Computed values

Q: What does GGA-PBEsol give for Hf3PbO (Cmcm)?
A: The atomic volume is 17.8 A^3/atom.

Q: What does phonons alone in r2SCAN, at 300 K give for the Hf-Zn-Ga compound HfZnGa2 (P4/mmm)?
A: The electron mean free path λ at 300 K (r2SCAN) is 16.5 nm.

Task: estimate the r²SCAN result for Ti4SbAsN2 (P-6m2).
Answer: volume-specific absorption cross-section σ_abs/V of a small sphere in H₂O (400–700 nm) 16 μm²/μm³ and volume-specific absorption cross-section σ_abs/V of a small sphere in H₂O (700–1350 nm) 4.6 μm²/μm³

Q: What does r²SCAN give for Y6WO12 (yttrium tungsten oxide) (R-3)?
A: The pressure shift rate of the highest-frequency vibrational mode is 4.6 cm-1/GPa, the Grüneisen parameter γi of the highest-wavenumber mode is 0.89, the lowest mode Grüneisen constant from 50 cm-1 upwards is 0.77 and the volumetric elastic modulus is 156 GPa.

Q: What does r2SCAN with HSE06 band edges give for an oxygen-site vacancy in Ba2Sn3O8 (barium tin oxide) (C2/m) (site 8j at 0.09 0.22 0.89) (remark: further charges may be stable)?
A: The photoluminescence linewidth at 300 K for recombination of a valence-band hole with the defect in charge state 0 is 0.66 eV.

Task: estimate the HSE result for Tl3Mg2US6 (C2/m).
Answer: computed band gap 2.13 eV

Q: What does r2SCAN with spin–orbit coupling give for La2MgZnS5 (lanthanum magnesium zinc sulfide) (Cmc2_1)?
A: The valence-band spin splitting Δv is 0.00 meV and the spin-orbit-induced spin splitting in the conduction band is 0.00 meV.

Q: What does r2SCAN+U give for K2Cu3Ge4SiO14 (P-1)?
A: The E_form is -1.81 eV atom⁻¹.